Calculated properties

| formula | space group | functional | result |
|---|---|---|---|
| Y16Mg3Rh4Al | R3m | r2SCAN meta-GGA | states at the Fermi level per eV per atom of its element (Y 4d) 0.83; states at the Fermi level per eV per atom of its element (Rh 4d) 0.16; states at the Fermi level per eV per atom of its element (Al 3p) 0.34 |
| BaSnAsO | P63mc | r2SCAN+rVV10 | states at the Fermi level per eV per atom of its element (Ba 5d) 0.097; states at the Fermi level per eV per atom of its element (Sn 5s) 0.22; states at the Fermi level per eV per atom of its element (Sn 5p) 0.27; states at the Fermi level per eV per atom of its element (As 4s) 0.10; states at the Fermi level per eV per atom of its element (As 4p) 0.36; states at the Fermi level per eV per atom of its element (O 2p) 0.054 |
| Sc2MoPt9 | P4/mmm | r2SCAN meta-GGA | states at the Fermi level per eV per atom of its element (Sc 3d) 0.065; states at the Fermi level per eV per atom of its element (Mo 4d) 1.00; states at the Fermi level per eV per atom of its element (Pt 5d) 0.37 |
| CrTa4Te4 | Pbam | r2SCAN+rVV10 | states at the Fermi level per eV per atom of its element (Cr 3d) 0.25; states at the Fermi level per eV per atom of its element (Ta 5d) 0.29; states at the Fermi level per eV per atom of its element (Te 5s) 0.002; states at the Fermi level per eV per atom of its element (Te 5p) 0.067 |